Calculated properties

| formula | space group | theory | result |
|---|---|---|---|
| Al3Pt2 | P-3m1 | EAM (force field) | cell volume V 82.00 Å³; number of formula units Z 1 |
| spinel Ni2O4Zn | - | PET-OMat-S (machine-learned potential) | volume of the unit cell 578.8 Å³; number of atoms in the cell 56 |
| V3Co2Ga3 | P-62m | r²SCAN | volume of the unit cell (Z = 1) 103.7 Å³; volume per atom 12.97 Å³ |
| Ge2Hf2NiPt | P-4m2 | GGA-PBEsol | conventional cell volume (6 atoms) 106.0 Å³ |
| AlIn4Mg5 | P4/mmm | PET-OMAD-S (machine-learned potential) | unit cell volume 217.4 Å³; number of atoms in the cell 10 |
| Ba4La2Nb2O18Ti3 | R-3m | HSE | volume of the conventional unit cell (hexagonal axes, Z = 3) 1147 Å³; volume per atom 13.18 Å³ |
| CoO6RuZr | P21 | r2SCAN+U | unit cell volume 740.9 Å³; number of atoms in the cell 72 |
| Al2GaSe4Te2Tl3 | Cm | r2SCAN+D3(BJ) | unit cell volume (24 atoms) 717.8 Å³ |
| InNSc2Y | P4/mmm | MS-B86bl | cell volume (Z = 1) 97.76 Å³ |
| Al2Ga2MnRe3Si4 | P4mm | r²SCAN | volume of the unit cell 158.5 Å³; number of formula units Z 1 |
| PbSi7 | Amm2 | GFN1-xTB (tight binding) | volume of the unit cell 386.9 Å³; number of atoms in the cell 16 |
| double perovskite Cl6Cs2FeNa | - | RPBE | cell volume V (40 atoms) 1280 Å³ |